Task: estimate the PBE result for lithium iron chromium oxide (Li2FeCrO4) (P2/c).
Answer: unit cell volume 139.7 Å³ and number of atoms in the cell 16

Task: estimate the rev-vdW-DF2 result for L12 FePd3 (Pm-3m).
Answer: volume of the unit cell (Z = 1) 57.56 Å³

Q: What does r²SCAN+U+rVV10 give for cyanochroite (K2Cu(SO4)2·6H2O)?
A: The cell volume (62 atoms) is 626.2 Å³ and the volume per atom is 10.10 Å³.

Task: estimate the PBEsol result for gold copper silicide (AuCu6Si) (P-6m2).
Answer: unit cell volume 97.94 Å³, number of formula units Z 1 and volume per atom 12.24 Å³

Task: estimate the PBE result for GdPt8 intermetallic (I4/mmm).
Answer: cell volume 299.2 Å³ and number of atoms in the cell 18

Q: What does PBEsol give for BaPt2B2C (I4/mmm)?
A: The unit-cell volume is 166.7 Å³, the number of atoms in the cell is 12 and the volume per atom is 13.89 Å³.

Task: estimate the GFN1-xTB (tight binding) result for SiSn (R3m).
Answer: unit-cell volume (hexagonal axes) 1154 Å³ and number of formula units Z 21

Q: What does PBEsol give for TeSe (C2)?
A: The volume of the conventional unit cell (12 atoms) is 335.2 Å³.

Task: estimate the HSE06 result for CsK2OCl (P4/mbm).
Answer: cell volume 304.6 Å³ and number of atoms in the cell 10

Q: What does PBEsol give for Na3V6N11 (P4bm)?
A: The volume of the conventional unit cell is 552.2 Å³ and the number of formula units Z is 2.

Q: What does LDA give for InGaAl2N3As (Cm)?
A: The unit-cell volume is 222.7 Å³ and the number of formula units Z is 2.

Task: estimate the SevenNet-l3i5 (machine-learned potential) result for indium aluminum oxide (InAlO3) (R3c).
Answer: unit-cell volume (hexagonal axes, Z = 6) 316.8 Å³

Task: estimate the PBE+U result for sodium barium chromium oxide (NaBaCrO3) (Cmce).
Answer: unit cell volume 862.1 Å³ and number of atoms in the cell 48

Q: What does r²SCAN+rVV10 give for silver copper gallium telluride (AgCu3Ga4Te8) (P1)?
A: The volume of the conventional unit cell is 442.9 Å³ and the number of atoms in the cell is 16.

Task: estimate the PBEsol result for Ta2Cr2MoFe (C2/m).
Answer: cell volume (12 atoms) 168.6 Å³ and volume per atom 14.05 Å³

Q: What does r2SCAN give for CsCdAs3O6 (R3)?
A: The cell volume (hexagonal axes) is 663.6 Å³ and the number of atoms in the cell is 33.

Q: What does PBEsol give for Sr2PdSn6 intermetallic (Cmce)?
A: The conventional cell volume (Z = 8) is 1989 Å³.

Task: estimate the r2SCAN result for VP2O7 (I2_12_12_1).
Answer: unit-cell volume 514.0 Å³, number of formula units Z 4 and volume per atom 12.85 Å³

Q: What does r2SCAN give for indium tantalum nitride (InTaN) (P3m1)?
A: The cell volume is 94.26 Å³ and the number of formula units Z is 2.

Task: estimate the WC result for LaAu2ZnAl2 (P-3m1).
Answer: unit cell volume 118.8 Å³ and number of formula units Z 1

Q: What does SevenNet-0 (machine-learned potential) give for zirconium nickel copper silicide (ZrNiCuSi2) (I-4m2)?
A: The volume of the unit cell (10 atoms) is 142.3 Å³ and the volume per atom is 14.23 Å³.

Task: estimate the LDA result for Zr4Rh4As3P (P-43m).
Answer: volume of the conventional unit cell 212.5 Å³, number of formula units Z 1 and volume per atom 17.71 Å³

Task: estimate the r2SCAN result for LiBiGe3Te5 (Cm).
Answer: unit cell volume (Z = 2) 577.2 Å³

Q: What does PET-OMAD-S+D3(BJ) (machine-learned potential) give for thallium scandium sulfide (TlScS2) (P6_3/mmc)?
A: The cell volume is 169.4 Å³ and the number of formula units Z is 2.

Q: What does r2SCAN give for PtAg3 (R-3m)?
A: The volume of the conventional unit cell (hexagonal axes) is 198.4 Å³ and the number of formula units Z is 3.

Task: estimate the SevenNet-l3i5 (machine-learned potential) result for gallium chromium aluminum oxide (Ga2CrAlO6) (R3).
Answer: cell volume V (hexagonal axes) 293.0 Å³ and number of atoms in the cell 30

Q: What does PET-OMAD-S (machine-learned potential) give for Na2CaSnCl6 (R3)?
A: The conventional cell volume (hexagonal axes, 30 atoms) is 801.4 Å³.

Task: estimate the PBEsol result for Ge2ZrTiO6 (P4/mmm).
Answer: cell volume V (10 atoms) 125.8 Å³

Q: What does rev-vdW-DF2 give for VSe4 (C2/c)?
A: The unit cell volume (40 atoms) is 908.4 Å³ and the volume per atom is 22.71 Å³.

Q: What does PET-MAD-S 1.6 (machine-learned potential) give for BeZnPb2SbPAs2 (P1)?
A: The cell volume V is 205.4 Å³, the number of formula units Z is 1 and the volume per atom is 25.68 Å³.

Task: estimate the EAM (force field) result for Ni2Cu7 intermetallic (P-31m).
Answer: unit cell volume (Z = 1) 105.4 Å³ and volume per atom 11.71 Å³

Task: estimate the HISS result for Cu5Sn (R32).
Answer: cell volume (hexagonal axes) 243.5 Å³ and number of atoms in the cell 18